Simulation summary

Compound & Space group & Theory & Remark & Result \\
\hline
wurtzite ZnS & - & PBEsol+D3 & - & unit cell volume (4 atoms) 76.28 Å³ \\
Zn2SnGeO6 & R3 & AM05 & - & unit-cell volume (hexagonal axes, 30 atoms) 318.4 Å³; volume per atom 10.61 Å³ \\
AgRh2Sc4 & R-3m, no. 166 & r²SCAN & - & unit cell volume (hexagonal axes) 407.2 Å³; number of formula units Z 3; volume per atom 19.39 Å³ \\
SnGe & P3m1, no. 156 & GFN1-xTB (tight binding) & - & volume of the unit cell 226.4 Å³; number of formula units Z 4 \\
In4P3Sb & Amm2, no. 38 & SevenNet-l3i5 (machine-learned potential) & - & unit-cell volume 462.9 Å³; number of formula units Z 2; volume per atom 28.93 Å³ \\
Mg10Si3O14F4 & Pnnm, no. 58 & r²SCAN & - & volume of the unit cell (Z = 2) 605.1 Å³ \\
Sr4GeTe2 & I-42d, no. 122 & r²SCANh & - & unit cell volume 967.7 Å³; number of formula units Z 4 \\
InCu4Fe & F-43m, no. 216 & PBEsol & not the ground state & conventional cell volume 315.5 Å³; number of atoms in the cell 24 \\
Ti2Nb2Hg & I4/mmm & r²SCAN+rVV10 & - & cell volume V (Z = 2) 176.9 Å³; volume per atom 17.69 Å³ \\
IrHgCsF6 & Imma, no. 74 & r²SCAN & - & unit-cell volume 652.3 Å³; number of atoms in the cell 36 \\
NbScSi & P4/nmm, no. 129 & r²SCAN & - & conventional cell volume (Z = 2) 111.6 Å³; volume per atom 18.59 Å³ \\
Sb2AsO2 & C2/m & rev-vdW-DF2 & - & conventional cell volume 398.3 Å³; number of formula units Z 4 \\
LaPTe & Pnma & SevenNet-l3i5 (machine-learned potential) & - & volume of the conventional unit cell (12 atoms) 335.3 Å³ \\
MgZnO2 & P3m1 & PBE & - & unit cell volume 49.03 Å³; number of formula units Z 1 \\
Hg2Mn2SeTe3 & P3m1, no. 156 & PBEsol & - & volume of the conventional unit cell 248.1 Å³; number of formula units Z 1; volume per atom 31.01 Å³ \\
NiCa2 & C2/m, no. 12 & r²SCAN+rVV10 & - & unit cell volume 343.0 Å³; number of formula units Z 4 \\
ZrFeSbO6 & P42nm, no. 102 & r²SCAN+U & - & volume of the unit cell (18 atoms) 211.0 Å³; volume per atom 11.72 Å³ \\
P4Se3 & R-3m, no. 166 & rev-vdW-DF2 & - & unit cell volume (hexagonal axes) 832.5 Å³; number of formula units Z 6; volume per atom 19.82 Å³ \\
NiPt2Fe & P4/mmm & HSE06 & - & volume of the conventional unit cell (4 atoms) 55.12 Å³ \\
Nb6Mo5Al & Immm & r²SCAN & - & volume of the unit cell (24 atoms) 401.5 Å³ \\
Sr2Mg6Zn3 & P-62m & PBEsol & - & conventional cell volume (Z = 1) 276.5 Å³ \\
antiperovskite ZnCNi3 & - & LDA & - & conventional cell volume 50.11 Å³; number of atoms in the cell 5 \\
CrS & P63/mmc & PBEsol & not the ground state & unit-cell volume 53.64 Å³; number of formula units Z 2 \\
PdCaBr6 & R-3, no. 148 & r²SCAN+rVV10 & - & unit cell volume (hexagonal axes) 674.6 Å³; number of formula units Z 3; volume per atom 28.11 Å³ \\
Bi6Ca3Te2Cl8 & R-3m, no. 166 & r²SCAN+rVV10 & - & unit cell volume (hexagonal axes) 1805 Å³; number of atoms in the cell 57 \\
Sn2TiHf & P4/mmm, no. 123 & optB88-vdW & - & conventional cell volume 86.08 Å³; number of atoms in the cell 4; volume per atom 21.52 Å³ \\
WCoP & Pnma, no. 62 & r²SCAN & - & unit cell volume 143.5 Å³; number of formula units Z 4; volume per atom 11.96 Å³ \\
TiRu2RhAl2 & Cmmm & PET-OMat-S (machine-learned potential) & - & volume of the unit cell 167.0 Å³; number of formula units Z 2 \\
Zn3AgBa4 & Pmm2, no. 25 & r²SCAN & - & unit-cell volume (8 atoms) 283.9 Å³; volume per atom 35.49 Å³ \\
ZrAs2O6F2 & P-3m1 & HSE06+D3 & - & volume of the unit cell 170.1 Å³; number of formula units Z 1; volume per atom 15.47 Å³ \\
MgCdSe2 & P3m1, no. 156 & PBEsol & - & volume of the conventional unit cell 108.8 Å³; number of formula units Z 1; volume per atom 27.20 Å³ \\
Zn3MgSTe3 & Amm2, no. 38 & PET-OMat-S (machine-learned potential) & - & volume of the unit cell 453.5 Å³; number of atoms in the cell 16 \\